Q: What does r²SCAN give for rhombohedral Bi2InGaO6 (space group R3, rhombohedral)?
A: The total spin moment is 0.00 μB/formula unit.

Task: estimate the r²SCAN result for cubic Th2NiRu (space group Fm-3m, cubic).
Answer: total spin moment 0.00 μB/formula unit

Q: What does r²SCAN give for PbAuSe (space group P213)?
A: The total spin moment is 0.00 μB/formula unit.

Q: What does r²SCAN give for hexagonal CaMn2Al9 (space group P6/mmm, hexagonal)?
A: The total spin moment is 0.00 μB/formula unit.

Q: What does r²SCAN give for tetragonal KNaMnF4 (space group I4mm, tetragonal)?
A: The total spin moment is 0.00 μB/formula unit.

Task: estimate the BEEF-vdW result for trigonal PtNi2 (space group P-3m1, trigonal) (remark: another spin order may be lower).
Answer: total spin moment 1.61 μB/formula unit

Task: estimate the r2SCAN+rVV10 result for Ti3Zn2O (space group P4132) (remark: the magnetic order is undecided).
Answer: total spin moment 1.47 μB/formula unit

Task: estimate the r²SCAN result for monoclinic NaBaGa3N4 (space group P2/m, monoclinic).
Answer: total spin moment 0.00 μB/formula unit

Task: estimate the r2SCAN+rVV10 result for trigonal Hf3N2 (space group P-3m1, trigonal).
Answer: total spin moment 0.00 μB/formula unit

Task: estimate the PBE result for trigonal YAl2Ge2 (space group P-3m1, trigonal).
Answer: total spin moment 0.00 μB/formula unit

Q: What does r²SCAN give for orthorhombic ThW2SiC (space group Cmcm, orthorhombic)?
A: The total spin moment is 0.00 μB/formula unit.

Task: estimate the LDA result for orthorhombic MnFePdNi9 (space group Amm2, orthorhombic) (remark: another spin order may be lower).
Answer: total spin moment 10.38 μB/formula unit

Q: What does r²SCAN give for Nb2Fe3Zn (space group P63/mmc)?
A: The total spin moment is 0.00 μB/formula unit.

Q: What does PBEsol give for tetragonal Pb2AsVO6 (space group P4/mmm, tetragonal) (remark: another spin order may be lower)?
A: The total spin moment is 1.10 μB/formula unit.

Q: What does r²SCAN give for monoclinic Rb3YO3 (space group C2/m, monoclinic)?
A: The total spin moment is 0.00 μB/formula unit.

Q: What does r²SCAN give for CrMnO3F2 (space group Cmcm) (remark: another spin order may be lower)?
A: The total spin moment is 5.00 μB/formula unit.